formula; symmetry; functional; size of the largest magnetic moment inside any nickel atomic sphere [Bohr magnetons]; size of the largest magnetic moment inside any plutonium atomic sphere [Bohr magnetons]; size of the largest magnetic moment inside any oxygen atomic sphere [Bohr magnetons]
NiInPuO₆; P-31c; HSE06; 1.70; 1.38; 0.14